Calculated properties

- GdIrBr6 in C2: r²SCAN+rVV10 effective mass of electrons in the layer plane 3.7 m_e, DOS effective mass m_d* of the conduction band 3.5 m_e, effective conduction band density of states (300 K) 1.6e+20 cm⁻³, energy offset of the next same-spin conduction band 0.11 eV, exchange splitting between the conduction band minima of the two spin channels 0.05 eV, effective mass (holes) 2.2 m_e
- BiScIn2S6 in P2_1/m: r²SCAN+rVV10 effective mass of electrons in the layer plane 0.91 m_e, DOS effective mass m_d* of the conduction band 1.9 m_e, effective conduction band density of states (300 K) 6.5e+19 cm⁻³, energy separation to the next conduction band 0.10 eV, effective mass (holes) 0.98 m_e, in-plane hole effective mass m*_h,∥ 1.2 m_e
- Zn2InF8 in P-1: r²SCAN+rVV10 effective mass of electrons in the layer plane 3.9 m_e, DOS effective mass m_d* of the conduction band 4.9 m_e, effective conduction band density of states (300 K) 2.7e+20 cm⁻³, energy offset of the next same-spin conduction band 4.97 eV, exchange splitting between the conduction band minima of the two spin channels 4.73 eV, effective mass (holes) 5.4 m_e
- AgTe2F9 in P-1: r2SCAN effective mass of electrons in the layer plane 8.0 m_e, DOS effective mass m_d* of the conduction band 11 m_e, effective conduction band density of states (300 K) 8.6e+20 cm⁻³, energy separation to the next conduction band 0.01 eV, m_dh* 30 m_e, valence-band effective DOS at 300 K 4.2e+21 cm⁻³
- KZrCl14 in P1: r²SCAN+rVV10 effective mass of electrons in the layer plane 28 m_e, DOS effective mass m_d* of the conduction band 9.6 m_e, effective conduction band density of states (300 K) 7.5e+20 cm⁻³, energy offset of the next same-spin conduction band 2.18 eV, exchange splitting between the conduction band minima of the two spin channels 2.24 eV, effective mass (holes) 6.9 m_e
- InAlS3 in P21/m: r²SCAN+rVV10 effective mass of electrons in the layer plane 0.59 m_e, DOS effective mass m_d* of the conduction band 1.1 m_e, effective conduction band density of states (300 K) 2.9e+19 cm⁻³, energy separation to the next conduction band 0.23 eV, effective mass (holes) 1.9 m_e, in-plane hole effective mass m*_h,∥ 3.8 m_e
- MnH10C8O12 in P-1: r²SCAN+U+rVV10 effective mass of electrons in the layer plane 3.3 m_e, DOS effective mass m_d* of the conduction band 6.2 m_e, effective conduction band density of states (300 K) 3.9e+20 cm⁻³, energy offset of the next same-spin conduction band 0.27 eV, exchange splitting between the conduction band minima of the two spin channels 0.00 eV, effective mass (holes) 8.7 m_e